Task: estimate the DFT-r2SCAN result for Sr3V2O8 (space group R-3m).
Answer: cell volume (hexagonal axes, 39 atoms) 548.1 Å³ and volume per atom 14.05 Å³

Task: estimate the DFT-r2SCAN result for Li3Pd4Sb (space group I4/mmm).
Answer: cell volume (16 atoms) 230.4 Å³

Task: estimate the HSEsol result for YLu5Ru4Ni2 (space group I4/mmm).
Answer: cell volume (24 atoms) 428.1 Å³ and volume per atom 17.84 Å³

Q: What does SCAN give for Ba2ZrSnO6 (space group Fm-3m)?
A: The cell volume (40 atoms) is 577.0 Å³.

Q: What does SevenNet-l3i5 (machine-learned potential) give for Pd3Ir (space group Pm-3m)?
A: The cell volume is 60.80 Å³ and the number of atoms in the cell is 4.

Task: estimate the DFT-PBEsol result for ZrNb6 (space group I4/mmm).
Answer: cell volume 253.8 Å³ and number of atoms in the cell 14

Task: estimate the DFT-HSE06 result for Zn3S2Se (space group Cmc21).
Answer: cell volume (24 atoms) 504.0 Å³

Q: What does DFT-PBE give for TmErCo12P7 (space group P-6)?
A: The cell volume (21 atoms) is 249.5 Å³ and the volume per atom is 11.88 Å³.

Q: What does DFT-PBEsol give for Ga3AlO6 (space group R-3)?
A: The cell volume (hexagonal axes) is 567.0 Å³ and the number of formula units Z is 6.

Task: estimate the MACE-MPA-0 (machine-learned potential) result for Tl2LiCrH6 (space group P-3m1).
Answer: cell volume (10 atoms) 136.8 Å³ and volume per atom 13.68 Å³

Q: What does DFT (LDA) give for Mg4PbSiO8 (space group P3m1)?
A: The cell volume is 157.5 Å³ and the number of formula units Z is 1.

Task: estimate the PET-OMat-S (machine-learned potential) result for PuRu (space group Pm-3m).
Answer: cell volume (Z = 1) 38.46 Å³